Formula; Symmetry; Method; Result
scandium tellurate; P321; r2SCAN; "root-mean-square displacement of Sc along one axis at 298 K 0.067 Å; root-mean-square displacement of Te along one axis at 298 K 0.056 Å; root-mean-square displacement of O along one axis at 298 K 0.077 Å"
Fe4OF6; P4_2/nmc; r2SCAN+U; "root-mean-square displacement of Fe along one axis at 298 K 0.087 Å; root-mean-square displacement of O along one axis at 298 K 0.084 Å; root-mean-square displacement of F along one axis at 298 K 0.107 Å"
Zn3MnFe8O16; P-4m2; r2SCAN+U; "root-mean-square displacement of Zn along one axis at 298 K 0.073 Å; root-mean-square displacement of Mn along one axis at 298 K 0.072 Å; root-mean-square displacement of Fe along one axis at 298 K 0.068 Å; root-mean-square displacement of O along one axis at 298 K 0.071 Å"
BOYS; R-3; r2SCAN; "root-mean-square displacement of Sr along one axis at 298 K 0.093 Å; root-mean-square displacement of Y along one axis at 298 K 0.075 Å; root-mean-square displacement of B along one axis at 298 K 0.083 Å; root-mean-square displacement of O along one axis at 298 K 0.107 Å"